## MgP2O6 in No. 15, electrons in the conduction band
HSE06+SOC results
thermopower at 300 K for a doping level of 1e+18 cm⁻³: -406 μV K⁻¹
thermopower at 300 K for a doping level of 1e+19 cm⁻³: -215 μV K⁻¹
thermopower at 300 K for a doping level of 1e+20 cm⁻³: -69 μV K⁻¹

## MoN2 in No. 194, electrons in the conduction band
HSE06+SOC results
thermopower at 300 K for a doping level of 1e+18 cm⁻³: -655 μV K⁻¹
thermopower at 300 K for a doping level of 1e+19 cm⁻³: -456 μV K⁻¹
thermopower at 300 K for a doping level of 1e+20 cm⁻³: -259 μV K⁻¹
thermopower at 300 K for a doping level of 1e+21 cm⁻³: -81 μV K⁻¹

## CdSb2 in No. 98, electrons in the conduction band
HSE06+SOC results
thermopower at 300 K for a doping level of 1e+18 cm⁻³: -264 μV K⁻¹
thermopower at 300 K for a doping level of 1e+19 cm⁻³: -107 μV K⁻¹
thermopower at 300 K for a doping level of 1e+20 cm⁻³: -39 μV K⁻¹

## HfAuGa in P-6m2, holes
HSE06+SOC results
thermopower at 300 K for a doping level of 1e+18 cm⁻³: -14 μV K⁻¹
thermopower at 300 K for a doping level of 1e+19 cm⁻³: -14 μV K⁻¹
thermopower at 300 K for a doping level of 1e+20 cm⁻³: -14 μV K⁻¹
thermopower at 300 K for a doping level of 1e+21 cm⁻³: 1 μV K⁻¹

## Al4CON2 in I-42m, holes
r2SCAN+SOC results
thermopower at 300 K for a doping level of 1e+18 cm⁻³: 599 μV K⁻¹
thermopower at 300 K for a doping level of 1e+19 cm⁻³: 402 μV K⁻¹
thermopower at 300 K for a doping level of 1e+20 cm⁻³: 211 μV K⁻¹
thermopower at 300 K for a doping level of 1e+21 cm⁻³: 67 μV K⁻¹

## Sr2CdUO6 in No. 14, electrons in the conduction band
r2SCAN+SOC results
remark: The undoped crystal's own electrons and holes change the coefficient by 10 μV/K or more up to 10¹⁸ per cm³ at 900 K, and the second set's often at heavier doping and lower temperature too. Those values hang on the gap, and on giving electrons and holes the same relaxation time. r2SCAN usually makes a gap too narrow. HSE06 gives these bands a gap of 3.47 eV; The electrons are so heavy that they may hop rather than move in bands, which the calculation assumes
thermopower at 300 K for a doping level of 1e+18 cm⁻³: -805 μV K⁻¹
thermopower at 300 K for a doping level of 1e+19 cm⁻³: -606 μV K⁻¹
thermopower at 300 K for a doping level of 1e+20 cm⁻³: -407 μV K⁻¹
thermopower at 300 K for a doping level of 1e+21 cm⁻³: -204 μV K⁻¹

## MgZn7O8 in No. 8, p-type carriers
HSE06+SOC results
thermopower at 300 K for a doping level of 1e+18 cm⁻³: 649 μV K⁻¹
thermopower at 300 K for a doping level of 1e+19 cm⁻³: 452 μV K⁻¹
thermopower at 300 K for a doping level of 1e+20 cm⁻³: 260 μV K⁻¹
thermopower at 300 K for a doping level of 1e+21 cm⁻³: 107 μV K⁻¹

## Hg2CdS3 in No. 9, electrons in the conduction band
r2SCAN+SOC results
remark: The undoped crystal's own electrons and holes change the coefficient by 10 μV/K or more up to 10¹⁸ per cm³ at 600 K and up to 10¹⁸ at 900 K, and the second set's often at heavier doping and lower temperature too. Those values hang on the gap, and on giving electrons and holes the same relaxation time. r2SCAN usually makes a gap too narrow. HSE06 gives these bands a gap of 0.94 eV
thermopower at 300 K for a doping level of 1e+18 cm⁻³: -146 μV K⁻¹
thermopower at 300 K for a doping level of 1e+19 cm⁻³: -50 μV K⁻¹